Computed values

When La2MgNiO5 (P21/m, #11) is calculated with r²SCAN+U, the unit cell volume (72 atoms) is 970.6 Å³.
We ran r2SCAN meta-GGA on Mg4In2N (I41/amd, #141) and found that its volume of the conventional unit cell (Z = 4) is 508.6 Å³.
We ran r²SCAN+rVV10 on BiSe2 (C2/m, #12) and found that its cell volume V is 667.7 Å³, its number of atoms in the cell is 24 and its volume per atom is 27.82 Å³.
We ran r²SCAN0 on PrHfF7 (P21) and found that its conventional cell volume is 300.2 Å³ and its number of atoms in the cell is 18.
When Li4RhH5 (I4/m, #87) is calculated with r²SCAN+rVV10, the unit cell volume is 157.0 Å³, the number of formula units Z is 2 and the volume per atom is 7.850 Å³.
When AuScSTe (R3m) is calculated with PBE+D3(BJ), the unit cell volume (hexagonal axes, Z = 3) is 311.4 Å³.
We ran r2SCAN meta-GGA on Ba2IrPtZn6 (Fm-3m, #225) and found that its conventional cell volume is 929.2 Å³ and its number of atoms in the cell is 40.
We ran r²SCAN+D3(BJ) on Re2VS4Te2 (P3m1, #156) and found that its cell volume is 189.6 Å³, its number of atoms in the cell is 9 and its volume per atom is 21.06 Å³.
We ran r2SCAN meta-GGA on Ag6AtCl5 (C2/m, #12) and found that its unit cell volume is 551.0 Å³ and its number of atoms in the cell is 24.
When Ti4CrN5 (I4/mmm, #139) is calculated with DFT (PBEsol) (remark: not the ground state), the volume of the conventional unit cell is 182.7 Å³, the number of formula units Z is 2 and the volume per atom is 9.135 Å³.
We ran r²SCAN+rVV10 on BeIrSbS2 (Pca21, #29) and found that its unit cell volume (Z = 4) is 340.0 Å³.
When Fr2Ga2P2O (C2/m, #12) is calculated with AM05, the cell volume V is 359.8 Å³ and the number of formula units Z is 2.
When KYO2 (R-3m) is calculated with DFT (PBEsol), the unit cell volume (hexagonal axes) is 188.9 Å³ and the number of atoms in the cell is 12.
We ran DFT-LDA on CdCoTe2 (R3m, #160) (remark: not the ground state) and found that its volume of the conventional unit cell (hexagonal axes, 12 atoms) is 321.2 Å³.
We ran SevenNet-l3i5 (machine-learned potential) on SrCa2N2 (P-3m1, #164) and found that its unit cell volume (5 atoms) is 94.30 Å³.
When LaNiB4 (I4/mmm, #139) is calculated with r2SCAN meta-GGA, the unit cell volume (48 atoms) is 524.6 Å³.